Crystal & Symmetry & Case & Method & Remark & Result \\
\hline
AlHg2CuTe4 & #31 & CB electrons & r2SCAN with spin–orbit coupling & The undoped crystal's own electrons and holes change the coefficient by 10 μV/K or more up to 10¹⁸ per cm³ at 900 K, and the second set's often at heavier doping and lower temperature too. Those values hang on the gap, and on giving electrons and holes the same relaxation time. r2SCAN usually makes a gap too narrow. HSE06 gives these bands a gap of 0.80 eV & Seebeck coefficient at 900 K (doping 1e+18 per cm³) -216 μV/K; Seebeck coefficient at 900 K (doping 1e+19 per cm³) -178 μV/K; Seebeck coefficient at 900 K (doping 1e+20 per cm³) -142 μV/K \\
Cs2EuH4 & I4/mmm & - & r2SCAN+rVV10 & - & electron density of states mass 2.6 m_e; effective density of conduction states at 300 K 1.1e+20 per cm³; distance to the next conduction band of its spin 0.00 eV; hole density of states mass 33 m_e; effective density of valence states at 300 K 4.8e+21 per cm³; distance to the next valence band of its spin 0.00 eV \\
MoPd4Pt4 & I4/mmm & - & r²SCAN & - & permittivity at 633 nm (ε1) -23; permittivity at 633 nm (ε2) 38 \\
Al4Cu2NiLa & #166 & - & r²SCAN & - & states at the Fermi level 0.36 per eV per atom \\
SnAu2Ca2 & #15 & - & r²SCAN & - & mean Bader basin volume (Ca) 14.5 Å³; mean Bader basin volume (Au) 30.0 Å³; mean Bader basin volume (Sn) 32.1 Å³ \\
Ir2B3 & #194 & - & r²SCAN & - & density 13.63 g/cm³; energy above competing phases 64 meV/atom; cohesive energy 6.71 eV/atom; states at Fermi level 0.21 per eV per atom \\
Y6AlGaN2 & Fm-3m & +6.75% shear strain between [110] and [001] & GGA-PBEsol & - & density of states within about 0.2 eV of the Fermi level 0.380 states/eV per atom; energy relative to the unstrained cell 19.31 meV/atom; shear stress 4.385 GPa \\
Co3InB & Pm-3m & - & r²SCAN & - & permittivity at 633 nm (ε1) -2.3; permittivity at 633 nm (ε2) 17 \\